Calculated properties

crystal  symmetry  functional  result
TlNpTiCl6  #163  r2SCAN+U  electron occupation of the 3d subshell per titanium atom 2.6; occupied Ti 3d band centre relative to the VBM -1.20 eV; electron occupation of the 3p subshell per chlorine atom 5.4; occupied Cl 3p band centre relative to the VBM -4.09 eV
sulvanite-type Cu3VTe4  P-43m  r2SCAN+rVV10  electron occupation of the 5p subshell per tellurium atom 4.5; occupied Te 5p band centre relative to the VBM -3.10 eV
BaB2H6  #160  r2SCAN+rVV10  electron occupation of the 5p subshell per barium atom 6.0; occupied Ba 5p band centre relative to the VBM -11.84 eV; electron occupation of the 2p subshell per boron atom 2.9; occupied B 2p band centre relative to the VBM -2.06 eV; electron occupation of the 1s subshell per hydrogen atom 1.0; occupied H 1s band centre relative to the VBM -3.45 eV
C45H27EuO6  #1  r2SCAN+rVV10  electron occupation of the 2p subshell per carbon atom 2.7; centre of gravity of the occupied C 2p states with respect to the Fermi energy -5.30 eV; electron occupation of the 2p subshell per oxygen atom 4.6; centre of gravity of the occupied O 2p states with respect to the Fermi energy -4.25 eV
Ti2FeNiSb2  #160  r2SCAN meta-GGA  electron occupation of the 3d subshell per titanium atom 2.9; occupied Ti 3d band centre relative to the VBM -1.59 eV; electron occupation of the 3d subshell per iron atom 7.2; occupied Fe 3d band centre relative to the VBM -1.10 eV; electron occupation of the 3d subshell per nickel atom 8.9; occupied Ni 3d band centre relative to the VBM -2.31 eV
Rb2Nb3Cl9  #12  r2SCAN+rVV10  electron occupation of the 4p subshell per rubidium atom 6.0; occupied Rb 4p band centre relative to the VBM -10.75 eV; electron occupation of the 4d subshell per niobium atom 3.8; occupied Nb 4d band centre relative to the VBM -3.08 eV; electron occupation of the 3p subshell per chlorine atom 5.4; occupied Cl 3p band centre relative to the VBM -4.20 eV
YbCuGe  P63/mmc  r2SCAN meta-GGA  electron occupation of the 4s subshell per germanium atom 1.3; centre of gravity of the occupied Ge 4s states with respect to the Fermi energy -8.61 eV; electron occupation of the 4p subshell per germanium atom 3.3; centre of gravity of the occupied Ge 4p states with respect to the Fermi energy -2.31 eV
Tl2YNpO8  #65  r2SCAN meta-GGA  electron occupation of the 6s subshell per thallium atom 0.8; occupied Tl 6s band centre relative to the VBM -5.28 eV; electron occupation of the 6p subshell per thallium atom 0.7; occupied Tl 6p band centre relative to the VBM -3.08 eV; electron occupation of the 4d subshell per yttrium atom 1.1; occupied Y 4d band centre relative to the VBM -2.65 eV
Au2SnBi  Pmmn  r2SCAN+rVV10  electron occupation of the 5d subshell per gold atom 9.6; centre of gravity of the occupied Au 5d states with respect to the Fermi energy -5.06 eV; electron occupation of the 5s subshell per tin atom 1.7; centre of gravity of the occupied Sn 5s states with respect to the Fermi energy -7.22 eV; electron occupation of the 5p subshell per tin atom 2.6; centre of gravity of the occupied Sn 5p states with respect to the Fermi energy -3.55 eV
Hf2RhIr  #63  r2SCAN meta-GGA  electron occupation of the 5d subshell per hafnium atom 2.9; centre of gravity of the occupied Hf 5d states with respect to the Fermi energy -3.11 eV; electron occupation of the 4d subshell per rhodium atom 8.3; centre of gravity of the occupied Rh 4d states with respect to the Fermi energy -3.11 eV; electron occupation of the 5d subshell per iridium atom 8.0; centre of gravity of the occupied Ir 5d states with respect to the Fermi energy -3.36 eV
C7H5ONS  #4  r2SCAN+rVV10  electron occupation of the 2p subshell per carbon atom 2.7; occupied C 2p band centre relative to the VBM -5.21 eV; electron occupation of the 1s subshell per hydrogen atom 0.7; occupied H 1s band centre relative to the VBM -6.41 eV; electron occupation of the 2p subshell per oxygen atom 4.3; occupied O 2p band centre relative to the VBM -6.23 eV
ordered Sr0.5Ca0.5Al  #63  r2SCAN meta-GGA  electron occupation of the 3p subshell per aluminum atom 2.9; centre of gravity of the occupied Al 3p states with respect to the Fermi energy -2.11 eV
Y8Ge3Te4S  #166  r2SCAN+rVV10  electron occupation of the 5s subshell per tellurium atom 1.6; centre of gravity of the occupied Te 5s states with respect to the Fermi energy -12.35 eV; electron occupation of the 5p subshell per tellurium atom 4.6; centre of gravity of the occupied Te 5p states with respect to the Fermi energy -3.98 eV; electron occupation of the 3p subshell per sulfur atom 4.7; centre of gravity of the occupied S 3p states with respect to the Fermi energy -5.09 eV
Sr3Pd3Ga8  #12  r2SCAN meta-GGA  electron occupation of the 4d subshell per palladium atom 9.3; centre of gravity of the occupied Pd 4d states with respect to the Fermi energy -3.39 eV; electron occupation of the 4s subshell per gallium atom 1.2; centre of gravity of the occupied Ga 4s states with respect to the Fermi energy -6.26 eV; electron occupation of the 4p subshell per gallium atom 2.2; centre of gravity of the occupied Ga 4p states with respect to the Fermi energy -2.89 eV
RbCeMnS3  #63  r2SCAN+rVV10  electron occupation of the 4p subshell per rubidium atom 6.0; occupied Rb 4p band centre relative to the VBM -11.72 eV; electron occupation of the 5d subshell per cerium atom 1.8; electron occupation of the 4f subshell per cerium atom 1.2; occupied Ce 4f band centre relative to the VBM -0.30 eV; electron occupation of the 3d subshell per manganese atom 5.3
Heusler Ni2MnSb  #225  r2SCAN meta-GGA  electron occupation of the 3d subshell per nickel atom 9.0; centre of gravity of the occupied Ni 3d states with respect to the Fermi energy -2.13 eV; electron occupation of the 3d subshell per manganese atom 5.6; centre of gravity of the occupied Mn 3d states with respect to the Fermi energy -3.24 eV; electron occupation of the 5s subshell per antimony atom 1.6; centre of gravity of the occupied Sb 5s states with respect to the Fermi energy -11.21 eV
RbKAu4As2  #82  r2SCAN+rVV10  electron occupation of the 4p subshell per rubidium atom 6.0; occupied Rb 4p band centre relative to the VBM -12.07 eV; electron occupation of the 3p subshell per potassium atom 6.0; occupied K 3p band centre relative to the VBM -15.09 eV; electron occupation of the 5d subshell per gold atom 9.6; occupied Au 5d band centre relative to the VBM -4.35 eV
SeS  #1  r2SCAN+rVV10  electron occupation of the 4p subshell per selenium atom 4.0; occupied Se 4p band centre relative to the VBM -3.27 eV; electron occupation of the 3p subshell per sulfur atom 4.2; occupied S 3p band centre relative to the VBM -3.71 eV
Ba3Ga2NbO9  #164  r2SCAN meta-GGA  electron occupation of the 5p subshell per barium atom 5.9; centre of gravity of the occupied Ba 5p states with respect to the Fermi energy -10.03 eV; electron occupation of the 4s subshell per gallium atom 0.5; centre of gravity of the occupied Ga 4s states with respect to the Fermi energy -5.91 eV; electron occupation of the 4p subshell per gallium atom 0.8; centre of gravity of the occupied Ga 4p states with respect to the Fermi energy -3.64 eV
Nd3InC  Pm-3m  r2SCAN meta-GGA  electron occupation of the 5d subshell per neodymium atom 2.0; centre of gravity of the occupied Nd 5d states with respect to the Fermi energy -1.56 eV; electron occupation of the 5s subshell per indium atom 1.2; centre of gravity of the occupied In 5s states with respect to the Fermi energy -4.95 eV; electron occupation of the 5p subshell per indium atom 2.5; centre of gravity of the occupied In 5p states with respect to the Fermi energy -0.90 eV
GeH3SBr3  #7  r2SCAN+rVV10  electron occupation of the 4p subshell per bromine atom 5.4; occupied Br 4p band centre relative to the VBM -3.02 eV
C5H7NO5S  #14  r2SCAN+rVV10  electron occupation of the 2p subshell per nitrogen atom 3.3; occupied N 2p band centre relative to the VBM -6.06 eV; electron occupation of the 3p subshell per sulfur atom 1.4; occupied S 3p band centre relative to the VBM -6.75 eV
MnGaAm3S7  #173  r2SCAN meta-GGA  electron occupation of the 5f subshell per americium atom 6.4; centre of gravity of the occupied Am 5f states with respect to the Fermi energy -0.84 eV; electron occupation of the 3p subshell per sulfur atom 4.6; centre of gravity of the occupied S 3p states with respect to the Fermi energy -2.90 eV
Rb2TlBiF6  P21/c  r2SCAN meta-GGA  electron occupation of the 4p subshell per rubidium atom 6.0; occupied Rb 4p band centre relative to the VBM -9.45 eV; electron occupation of the 6s subshell per thallium atom 1.9; occupied Tl 6s band centre relative to the VBM -2.96 eV; electron occupation of the 6p subshell per thallium atom 0.4; occupied Tl 6p band centre relative to the VBM -3.76 eV